## trigonal CaZn2N2 (space group P-3m1), free holes
r2SCAN+SOC results
thermopower at room temperature for a doping level of 1e+18 cm⁻³: 532 μV/K
thermopower at room temperature for a doping level of 1e+19 cm⁻³: 335 μV/K
thermopower at room temperature for a doping level of 1e+20 cm⁻³: 154 μV/K
thermopower at room temperature for a doping level of 1e+21 cm⁻³: 57 μV/K

## monoclinic YSbSe3 (space group P2_1/m), free holes
r2SCAN+SOC results
remark: The undoped crystal's own electrons and holes change the coefficient by 10 μV/K or more up to 10¹⁸ per cm³ at 900 K, and the second set's often at heavier doping and lower temperature too. Those values hang on the gap, and on giving electrons and holes the same relaxation time. r2SCAN usually makes a gap too narrow. HSE06 gives these bands a gap of 1.27 eV
thermopower at room temperature for a doping level of 1e+18 cm⁻³: 478 μV/K
thermopower at room temperature for a doping level of 1e+19 cm⁻³: 282 μV/K
thermopower at room temperature for a doping level of 1e+20 cm⁻³: 106 μV/K
thermopower at room temperature for a doping level of 1e+21 cm⁻³: 29 μV/K

## tetragonal MgBeTe2 (space group I-42d), conduction electrons
r2SCAN+SOC results
thermopower at room temperature for a doping level of 1e+18 cm⁻³: -371 μV/K
thermopower at room temperature for a doping level of 1e+19 cm⁻³: -184 μV/K
thermopower at room temperature for a doping level of 1e+20 cm⁻³: -56 μV/K

## monoclinic ordered Sr1.25Ca0.75Si (space group Pm), free holes
r2SCAN+SOC results
remark: The undoped crystal's own electrons and holes change the coefficient by 10 μV/K or more up to 10¹⁸ per cm³ at 600 K and up to 10¹⁹ at 900 K, and the second set's often at heavier doping and lower temperature too. Those values, of which some even have their sign reversed, hang on the gap, and on giving electrons and holes the same relaxation time. r2SCAN usually makes a gap too narrow. HSE06 gives these bands a gap of 0.84 eV
thermopower at room temperature for a doping level of 1e+18 cm⁻³: 595 μV/K
thermopower at room temperature for a doping level of 1e+19 cm⁻³: 397 μV/K
thermopower at room temperature for a doping level of 1e+20 cm⁻³: 204 μV/K
thermopower at room temperature for a doping level of 1e+21 cm⁻³: 47 μV/K

## tetragonal Ca4SbAsO (space group I4mm), free holes
r2SCAN+SOC results
thermopower at room temperature for a doping level of 1e+18 cm⁻³: 407 μV/K
thermopower at room temperature for a doping level of 1e+19 cm⁻³: 221 μV/K
thermopower at room temperature for a doping level of 1e+20 cm⁻³: 100 μV/K
thermopower at room temperature for a doping level of 1e+21 cm⁻³: 32 μV/K

## alumotantite (AlTaO4), conduction electrons
r2SCAN+SOC results
thermopower at room temperature for a doping level of 1e+18 cm⁻³: -618 μV/K
thermopower at room temperature for a doping level of 1e+19 cm⁻³: -420 μV/K
thermopower at room temperature for a doping level of 1e+20 cm⁻³: -228 μV/K
thermopower at room temperature for a doping level of 1e+21 cm⁻³: -65 μV/K

## Ca3Te2Se (space group Immm), holes
r2SCAN+SOC results
thermopower at room temperature for a doping level of 1e+18 cm⁻³: 385 μV/K
thermopower at room temperature for a doping level of 1e+19 cm⁻³: 201 μV/K
thermopower at room temperature for a doping level of 1e+20 cm⁻³: 85 μV/K
thermopower at room temperature for a doping level of 1e+21 cm⁻³: 27 μV/K

## zinc-blende BeS (space group F-43m), holes
HSE06+SOC results
thermopower at room temperature for a doping level of 1e+18 cm⁻³: 557 μV/K
thermopower at room temperature for a doping level of 1e+19 cm⁻³: 361 μV/K
thermopower at room temperature for a doping level of 1e+20 cm⁻³: 185 μV/K
thermopower at room temperature for a doping level of 1e+21 cm⁻³: 65 μV/K

## γ-MnP4, free holes
HSE06+SOC results
thermopower at room temperature for a doping level of 1e+18 cm⁻³: 557 μV/K
thermopower at room temperature for a doping level of 1e+19 cm⁻³: 360 μV/K
thermopower at room temperature for a doping level of 1e+20 cm⁻³: 173 μV/K
thermopower at room temperature for a doping level of 1e+21 cm⁻³: 65 μV/K

## BaGeF6 (space group R-3m), holes
r2SCAN+SOC results
thermopower at room temperature for a doping level of 1e+18 cm⁻³: 664 μV/K
thermopower at room temperature for a doping level of 1e+19 cm⁻³: 466 μV/K
thermopower at room temperature for a doping level of 1e+20 cm⁻³: 271 μV/K
thermopower at room temperature for a doping level of 1e+21 cm⁻³: 104 μV/K

## Sc2TiO5 (space group Cmcm), electrons
r2SCAN+SOC results
thermopower at room temperature for a doping level of 1e+18 cm⁻³: -753 μV/K
thermopower at room temperature for a doping level of 1e+19 cm⁻³: -555 μV/K
thermopower at room temperature for a doping level of 1e+20 cm⁻³: -358 μV/K
thermopower at room temperature for a doping level of 1e+21 cm⁻³: -173 μV/K

## B1 DyAs, conduction electrons
hybrid DFT (HSE06) results
thermopower at room temperature for a doping level of 1e+18 cm⁻³: -6 μV/K
thermopower at room temperature for a doping level of 1e+19 cm⁻³: -6 μV/K
thermopower at room temperature for a doping level of 1e+20 cm⁻³: -7 μV/K
thermopower at room temperature for a doping level of 1e+21 cm⁻³: -13 μV/K

## RbBO2 (space group R-3c), holes
r2SCAN+SOC results
remark: The holes are so heavy that they may hop rather than move in bands, which the calculation assumes
thermopower at room temperature for a doping level of 1e+18 cm⁻³: 729 μV/K
thermopower at room temperature for a doping level of 1e+19 cm⁻³: 530 μV/K
thermopower at room temperature for a doping level of 1e+20 cm⁻³: 335 μV/K
thermopower at room temperature for a doping level of 1e+21 cm⁻³: 155 μV/K

## InTiSbO6 (space group P-31c), holes
r2SCAN+SOC results
remark: The holes are so heavy that they may hop rather than move in bands, which the calculation assumes
thermopower at room temperature for a doping level of 1e+18 cm⁻³: 824 μV/K
thermopower at room temperature for a doping level of 1e+19 cm⁻³: 626 μV/K
thermopower at room temperature for a doping level of 1e+20 cm⁻³: 427 μV/K
thermopower at room temperature for a doping level of 1e+21 cm⁻³: 230 μV/K

## tetragonal Na2U2SiO8F2 (space group I4_1/amd), free holes
r2SCAN+SOC results
thermopower at room temperature for a doping level of 1e+18 cm⁻³: 568 μV/K
thermopower at room temperature for a doping level of 1e+19 cm⁻³: 371 μV/K
thermopower at room temperature for a doping level of 1e+20 cm⁻³: 185 μV/K
thermopower at room temperature for a doping level of 1e+21 cm⁻³: 56 μV/K

## monoclinic Mg3HfTi2N6 (space group C2/m), conduction electrons
HSE06+SOC results
thermopower at room temperature for a doping level of 1e+18 cm⁻³: -504 μV/K
thermopower at room temperature for a doping level of 1e+19 cm⁻³: -310 μV/K
thermopower at room temperature for a doping level of 1e+20 cm⁻³: -137 μV/K
thermopower at room temperature for a doping level of 1e+21 cm⁻³: -37 μV/K